DFT results

orthorhombic PbN2S2 (space group P212121) was studied in r²SCAN+rVV10, where its nearest-neighbour bond length d(N–S) equals 1.54 Å and its nearest-neighbour bond length d(Pb–N) equals 2.41 Å.
Ti4GaC2Se (space group P-6m2) was studied in r2SCAN meta-GGA, where its interband ε<sub>2</sub> at 3 eV equals 12 and its interband ε<sub>2</sub> at 5 eV equals 13.
Within PET-MAD-S 1.6 (machine-learned potential), CsRbAu<sub>2</sub>Br<sub>2</sub>F<sub>4</sub> (space group Cm, monoclinic) is found to have a bulk modulus B<sub>0</sub> of 13 GPa.
Fr<sub>2</sub>PtF<sub>6</sub> (space group Fm-3m, cubic) (cell parameters taken from Fr<sub>2</sub>NiF<sub>6</sub>) was studied in HSE06 hybrid DFT, where its computed band gap E<sub>g</sub> equals 4.97 eV.
Within r2SCAN meta-GGA, L12 ScPd<sub>3</sub> is found to have an rms vibrational amplitude of scandium along a single axis at T = 298 K of 0.081 Å and an rms vibrational amplitude of palladium along a single axis at T = 298 K of 0.076 Å.
Within r²SCAN with HSE06 band edges, a vacancy on the Li sublattice in lithium hexafluoroantimonate (space group R-3, rhombohedral) (remark: further charges may be stable) is found to have an E<sub>ZPL</sub> (electron capture, initial charge 0) of 4.90 eV, a reorganisation energy λ for electron capture by a centre of charge 0 of 2.21 eV, an average phonon energy for electron capture in charge state 0 of 45 meV, a lower-bound estimate of the Huang–Rhys parameter S for electron trapping in charge state 0 of 48.8, a classical NMP barrier (e⁻ capture, initial charge state 0) of 0.81 eV and a PL peak position for radiative electron capture by the 0 charge state of 2.68 eV.
Within r2SCAN meta-GGA, Ca<sub>6</sub>Au<sub>5</sub>In (space group Cmmm, orthorhombic) is found to have an E<sub>form</sub> of -0.76 eV per atom.
KNd<sub>2</sub>CuS<sub>4</sub> (space group Cmcm, orthorhombic) (for T = 600 K) was studied in r2SCAN meta-GGA, where its lattice thermal conductivity equals 1.0 W/m·K, its lattice contribution to thermal conductivity in the isotopically pure limit equals 1.0 W/m·K, its κ<sub>lat</sub> (grain size 100 nm) equals 0.87 W/m·K, its phonon thermal diffusivity equals 0.63 mm²/s, its C<sub>V</sub> equals 1.65 MJ/(m³ K) and its heat-capacity-weighted anharmonic linewidth-to-frequency ratio in percent equals 7.4.